Calculated properties

Mg3Ni2In (space group Fd-3m); r2SCAN; imaginary part of the interband dielectric function at 3 eV 13; imaginary part of the interband dielectric function at 5 eV 4.0
Ti3FeRh2 (space group Cmmm); r2SCAN; imaginary part of the interband dielectric function at 3 eV 18; imaginary part of the interband dielectric function at 5 eV 12
La3Cu4Sn4 (space group Immm); r2SCAN; imaginary part of the interband dielectric function at 0.5 eV 26; imaginary part of the interband dielectric function at 0.75 eV 14; imaginary part of the interband dielectric function at 1 eV 16; imaginary part of the interband dielectric function at 1.25 eV 27; imaginary part of the interband dielectric function at 1.5 eV 21; imaginary part of the interband dielectric function at 2 eV 20
Sc2NbZn (space group P4/mmm); r2SCAN; imaginary part of the interband dielectric function at 3 eV 14; imaginary part of the interband dielectric function at 5 eV 7.1
Sc3S4 (space group I4/mmm); r2SCAN; imaginary part of the interband dielectric function at 3 eV 4.9; imaginary part of the interband dielectric function at 5 eV 7.8
La2Mg15Al2 (space group R-3m); r2SCAN; imaginary part of the interband dielectric function at 0.5 eV 86; imaginary part of the interband dielectric function at 0.75 eV 61; imaginary part of the interband dielectric function at 1 eV 61; imaginary part of the interband dielectric function at 1.25 eV 60; imaginary part of the interband dielectric function at 1.5 eV 53; imaginary part of the interband dielectric function at 2 eV 23
MgAu2Zn5 (space group Immm); r2SCAN; imaginary part of the interband dielectric function at 0.5 eV 63; imaginary part of the interband dielectric function at 0.75 eV 47; imaginary part of the interband dielectric function at 1 eV 36; imaginary part of the interband dielectric function at 1.25 eV 39; imaginary part of the interband dielectric function at 1.5 eV 33; imaginary part of the interband dielectric function at 2 eV 20
BiSb (space group Imm2); r²SCAN+rVV10; imaginary part of the interband dielectric function at 3 eV 9.1; imaginary part of the interband dielectric function at 5 eV 3.3
LiRh3Si2 (space group P-3m1); r2SCAN; imaginary part of the interband dielectric function at 3 eV 15; imaginary part of the interband dielectric function at 5 eV 7.9
Sc3Ir (space group Pnma); r2SCAN; imaginary part of the interband dielectric function at 3 eV 12; imaginary part of the interband dielectric function at 5 eV 7.8
CaNb2Rh3 (space group P4/mmm); r2SCAN; imaginary part of the interband dielectric function at 0.5 eV 66; imaginary part of the interband dielectric function at 0.75 eV 61; imaginary part of the interband dielectric function at 1 eV 46; imaginary part of the interband dielectric function at 1.25 eV 27; imaginary part of the interband dielectric function at 1.5 eV 19; imaginary part of the interband dielectric function at 2 eV 18
Au2GaBi2 (space group C2/m); r2SCAN; imaginary part of the interband dielectric function at 0.5 eV 115; imaginary part of the interband dielectric function at 0.75 eV 73; imaginary part of the interband dielectric function at 1 eV 64; imaginary part of the interband dielectric function at 1.25 eV 51; imaginary part of the interband dielectric function at 1.5 eV 41; imaginary part of the interband dielectric function at 2 eV 27